Computed values

When a freestanding sheet of MoSTe (space group P-3m1) (1 layer) is calculated with LDA, the energy of cleavage is 0.22 J m-2.